Calculated properties

Ba2Au3SnGe4 in P-4m2, no. 115 was studied in r2SCAN, where its convex hull distance ΔE_hull equals 44 meV/atom, its E_coh per atom equals 3.80 eV atom⁻¹, its D(EF) equals 0.34 per eV per atom, its unrenormalized Sommerfeld coefficient γ0 equals 7.9 mJ/(mol K²), its crystal density equals 8.98 g/cm³ and its heat of formation with spin-orbit effects included equals -0.504 eV atom⁻¹.
Within r2SCAN, MgZn2-type BaMg2 is found to have a convex hull distance ΔE_hull of 0.0 meV/atom, an E_coh per atom of 1.92 eV atom⁻¹, a D(EF) of 0.82 per eV per atom, an unrenormalized Sommerfeld coefficient γ0 of 5.82 mJ/(mol K²) and a crystal density of 3.03 g/cm³.
Y3RhPt2Zn2In in Amm2 was studied in r2SCAN, where its convex hull distance ΔE_hull equals 20 meV/atom, its E_coh per atom equals 4.79 eV atom⁻¹, its D(EF) equals 0.73 per eV per atom, its unrenormalized Sommerfeld coefficient γ0 equals 15.48 mJ/(mol K²), its crystal density equals 9.25 g/cm³ and its heat of formation with spin-orbit effects included equals -0.946 eV atom⁻¹.
Ca2MgN in R-3m, no. 166 was studied in r2SCAN, where its convex hull distance ΔE_hull equals 59 meV/atom, its E_coh per atom equals 3.30 eV atom⁻¹, its D(EF) equals 0.31 per eV per atom, its unrenormalized Sommerfeld coefficient γ0 equals 2.88 mJ/(mol K²) and its crystal density equals 2.05 g/cm³.
Mg3CuGa2 in Ibam, no. 72 was studied in r2SCAN, where its convex hull distance ΔE_hull equals 102 meV/atom, its E_coh per atom equals 2.54 eV atom⁻¹, its D(EF) equals 0.28 per eV per atom, its unrenormalized Sommerfeld coefficient γ0 equals 3.96 mJ/(mol K²) and its crystal density equals 4.20 g/cm³.
Within r2SCAN, YMgPt2P2 in P63/mmc, no. 194 is found to have a convex hull distance ΔE_hull of 12 meV/atom, an E_coh per atom of 5.18 eV atom⁻¹, a D(EF) of 0.31 per eV per atom, an unrenormalized Sommerfeld coefficient γ0 of 4.38 mJ/(mol K²), a crystal density of 8.91 g/cm³ and a heat of formation with spin-orbit effects included of -1.169 eV atom⁻¹.
Within r2SCAN+rVV10, CsYbSe2 in P63/mmc, no. 194 is found to have a convex hull distance ΔE_hull of 1 meV/atom, an E_coh per atom of 3.92 eV atom⁻¹, a D(EF) of 0.74 per eV per atom, an unrenormalized Sommerfeld coefficient γ0 of 6.96 mJ/(mol K²), a crystal density of 6.13 g/cm³ and a heat of formation with spin-orbit effects included of -1.835 eV atom⁻¹.
La2Pt3Ga5 in Ibam, no. 72 was studied in r2SCAN, where its convex hull distance ΔE_hull equals 0.0 meV/atom, its E_coh per atom equals 4.93 eV atom⁻¹, its D(EF) equals 0.50 per eV per atom, its unrenormalized Sommerfeld coefficient γ0 equals 11.8 mJ/(mol K²), its crystal density equals 10.35 g/cm³ and its heat of formation with spin-orbit effects included equals -1.009 eV atom⁻¹.
Within r2SCAN, DyPd2Si2 in I4/mmm, no. 139 is found to have a convex hull distance ΔE_hull of 0.0 meV/atom, a D(EF) of 0.42 per eV per atom, an unrenormalized Sommerfeld coefficient γ0 of 4.90 mJ/(mol K²) and a crystal density of 8.49 g/cm³.
Ba2AuGa in R3m, no. 160 was studied in r2SCAN+rVV10, where its convex hull distance ΔE_hull equals 69 meV/atom, its E_coh per atom equals 3.38 eV atom⁻¹, its D(EF) equals 0.65 per eV per atom, its unrenormalized Sommerfeld coefficient γ0 equals 6.16 mJ/(mol K²), its crystal density equals 5.63 g/cm³ and its heat of formation with spin-orbit effects included equals -0.569 eV atom⁻¹.
BaNiPdSn2 in I-4m2, no. 119 was studied in r2SCAN, where its convex hull distance ΔE_hull equals 70 meV/atom, its E_coh per atom equals 4.00 eV atom⁻¹, its D(EF) equals 0.67 per eV per atom, its unrenormalized Sommerfeld coefficient γ0 equals 7.90 mJ/(mol K²), its crystal density equals 7.33 g/cm³ and its heat of formation with spin-orbit effects included equals -0.532 eV atom⁻¹.
SrCu2Zn3 in P6/mmm, no. 191 was studied in r2SCAN, where its convex hull distance ΔE_hull equals 28 meV/atom, its E_coh per atom equals 2.51 eV atom⁻¹, its D(EF) equals 0.53 per eV per atom, its unrenormalized Sommerfeld coefficient γ0 equals 7.56 mJ/(mol K²) and its crystal density equals 6.62 g/cm³.
Within r2SCAN, Ca3PaZr2P6 in C2/m, no. 12 is found to have a convex hull distance ΔE_hull of 3 meV/atom, an E_coh per atom of 5.19 eV atom⁻¹, a D(EF) of 0.30 per eV per atom, an unrenormalized Sommerfeld coefficient γ0 of 8.6 mJ/(mol K²), a crystal density of 4.52 g/cm³ and a heat of formation with spin-orbit effects included of -1.498 eV atom⁻¹.
Within r2SCAN, Mg3Au2 in P-3m1 is found to have a convex hull distance ΔE_hull of 12 meV/atom, an E_coh per atom of 2.94 eV atom⁻¹, a D(EF) of 0.40 per eV per atom, an unrenormalized Sommerfeld coefficient γ0 of 4.65 mJ/(mol K²), a crystal density of 7.77 g/cm³ and a heat of formation with spin-orbit effects included of -0.563 eV atom⁻¹.
Within r2SCAN+rVV10, Sr5Sn2Bi6 in Pbam, no. 55 is found to have a convex hull distance ΔE_hull of 0.0 meV/atom, an E_coh per atom of 3.26 eV atom⁻¹, a D(EF) of 0.04 per eV per atom, an unrenormalized Sommerfeld coefficient γ0 of 1.2 mJ/(mol K²), a crystal density of 6.83 g/cm³ and a heat of formation with spin-orbit effects included of -0.801 eV atom⁻¹.
Within r2SCAN+rVV10, Ba4Sb2F in I4/mmm is found to have a convex hull distance ΔE_hull of 75 meV/atom, an E_coh per atom of 3.99 eV atom⁻¹, a D(EF) of 0.73 per eV per atom, an unrenormalized Sommerfeld coefficient γ0 of 12.11 mJ/(mol K²), a crystal density of 5.29 g/cm³ and a heat of formation with spin-orbit effects included of -1.792 eV atom⁻¹.